Simulation summary

TiMnP (titanium manganese phosphide) in Pnma
functional: r2SCAN
energy of formation: -1.06 eV/atom

La5SnTe4 in I4/m
functional: r2SCAN+rVV10
energy of formation: -1.71 eV/atom

TaW4Ru in P-3m1
functional: WC
energy of formation: 0.01 eV/atom

VPtSe4 (vanadium platinum selenide) in C2/m
functional: N12
remark: doubtful: it includes the strain energy of another functional's geometry
energy of formation: -0.37 eV/atom